DFT results

Within SG4, AlBaGeF (P4/nmm, No. 129) is found to have a unit cell volume (Z = 2) of 171.0 Å³.
Within HSE06 hybrid DFT, Al2Cu3Y (P6/mmm, No. 191) is found to have a cell volume of 96.38 Å³ and a number of atoms in the cell of 6.
Within PET-OMAD-S (machine-learned potential), PbSiCSn (Pmm2, No. 25) is found to have a volume of the unit cell (Z = 1) of 87.95 Å³ and a volume per atom of 21.99 Å³.
Within PBE+U, NiRuBa3O7 (I4mm, No. 107) is found to have a cell volume V (24 atoms) of 357.1 Å³.
In2NP (R3m, No. 160) was studied in DFT (PBEsol), where its unit cell volume (hexagonal axes, 12 atoms) equals 240.8 Å³.
InGd (R-3m, No. 166) was studied in r2SCAN meta-GGA, where its conventional cell volume (hexagonal axes, Z = 3) equals 163.3 Å³.
Within r2SCAN+rVV10, Mn2Cr3 (P-42_1m, No. 113) is found to have a unit-cell volume (Z = 6) of 419.7 Å³ and a volume per atom of 13.99 Å³.
Cd2MgF6 (P-31m, No. 162) was studied in r2SCAN+rVV10, where its unit cell volume (9 atoms) equals 116.5 Å³ and its volume per atom equals 12.94 Å³.
Co2Ta (Fd-3m, No. 227) was studied in SevenNet-l3i5 (machine-learned potential), where its unit cell volume (24 atoms) equals 304.2 Å³.
Within r2SCAN meta-GGA, NiTh (Pnma, No. 62) is found to have a cell volume (Z = 8) of 342.7 Å³ and a volume per atom of 21.42 Å³.
Y6NiTl2 (Immm) was studied in r2SCAN meta-GGA, where its volume of the conventional unit cell (Z = 4) equals 1009 Å³.
Cd2BaO3 (Immm, No. 71) was studied in r2SCAN+D3(BJ)-ATM, where its unit cell volume (12 atoms) equals 190.6 Å³.